First-principles data

When antimony substituting for tellurium (Sb_Te) in strontium aluminum telluride (SrAl2Te4) in I422 is calculated with the study of a defect (r2SCAN, against HSE06's band edges), the defect formation enthalpy at mid-gap EF under the growth conditions most favourable to the defect is 1.20 eV.